Computed values

Task: estimate the MS1 result for CaBiSbTiO$_6$ (R3).
Answer: volume of the conventional unit cell (hexagonal axes) 434.8 Å³ and number of atoms in the cell 30

Task: estimate the r²SCAN result for Y$_2$MgO$_4$ (P6$_3$/mmc).
Answer: unit cell volume 182.6 Å³ and number of atoms in the cell 14

Task: estimate the PET-OMat-S (machine-learned potential) result for La$_4$AuAl (P4/mmm) (remark: doubtful: it relaxed to a cell whose proportions differ from the given one's by over 8%).
Answer: cell volume V (Z = 1) 183.4 Å³ and volume per atom 30.57 Å³

Q: What does r²SCAN give for inverse Heusler Fe$_2$CoAl?
A: The unit-cell volume (Z = 4) is 185.9 Å³.

Task: estimate the MACE-MPA-0 (machine-learned potential) result for RhCuAl$_2$ (P2/m).
Answer: conventional cell volume (Z = 1) 55.22 Å³

Q: What does GGA-PBEsol give for Hg3ZnSeTe3 (Cm)?
A: The unit cell volume is 500.6 Å³, the number of formula units Z is 2 and the volume per atom is 31.29 Å³.

Task: estimate the r²SCAN+U result for RbFeF$_5$ (Cm).
Answer: unit cell volume 247.7 Å³ and number of formula units Z 2

Task: estimate the LDA result for CuAu-ordered Ga$_2$SbAs.
Answer: unit cell volume 99.59 Å³, number of atoms in the cell 4 and volume per atom 24.90 Å³

Task: estimate the r²SCAN result for AuScS2 (R-3m).
Answer: unit-cell volume (hexagonal axes) 273.0 Å³ and number of atoms in the cell 12

Q: What does MACE-MPA-0 (machine-learned potential) give for RuCoPbO$_6$ (P$\bar{3}$1c)?
A: The unit cell volume is 230.9 Å³ and the number of formula units Z is 2.

Task: estimate the GGA-PBE result for Sn$_3$SeTe$_2$ (P$\bar{3}$m1).
Answer: volume of the conventional unit cell 186.7 Å³ and number of formula units Z 1

Task: estimate the r²SCAN result for NiPd12Au6 (R-3).
Answer: volume of the conventional unit cell (hexagonal axes, 57 atoms) 888.6 Å³

Q: What does GGA-PBEsol give for Ta$_4$AlSn (I422)?
A: The cell volume (Z = 2) is 215.3 Å³.

Task: estimate the vdW-DF-cx result for CaCdF$_4$ (P4/mmm).
Answer: unit cell volume (6 atoms) 79.49 Å³

Task: estimate the revPBE0 result for Zn2Cd4SeTe5 (P3m1).
Answer: unit cell volume (12 atoms) 391.7 Å³ and volume per atom 32.64 Å³

Q: What does GGA-PBEsol give for Cu$_2$HgGeSe$_3$Te (Cm)?
A: The cell volume V is 385.8 Å³ and the number of atoms in the cell is 16.

Task: estimate the EAM (force field) result for Al2Cu (P4/mmm).
Answer: conventional cell volume 51.77 Å³ and number of atoms in the cell 3

Q: What does r²SCAN+D3(BJ) give for Na$_2$RuO$_2$Cl$_4$ (I4/mmm)?
A: The volume of the conventional unit cell (18 atoms) is 347.5 Å³.

Task: estimate the r²SCAN result for CaMgLa$_2$ (P4/mmm).
Answer: unit-cell volume (4 atoms) 143.4 Å³ and volume per atom 35.85 Å³

Q: What does HSE06+D3(BJ) give for BiSb$_3$S$_4$TeSe (Cm)?
A: The conventional cell volume is 506.0 Å³ and the number of formula units Z is 2.

Q: What does SevenNet-l3i5 (machine-learned potential) give for ZrHfCN (R3m)?
A: The unit cell volume (hexagonal axes) is 149.2 Å³, the number of atoms in the cell is 12 and the volume per atom is 12.43 Å³.

Q: What does r²SCAN give for Cr2VTe4 (C2/m)?
A: The unit cell volume (Z = 2) is 350.8 Å³.

Task: estimate the PET-OMAD-S (machine-learned potential) result for HfPd$_2$Pt (P4/mmm).
Answer: cell volume V 62.23 Å³, number of atoms in the cell 4 and volume per atom 15.56 Å³

Task: estimate the HSE result for RbAgO (I4/mmm).
Answer: conventional cell volume 600.5 Å³ and number of atoms in the cell 24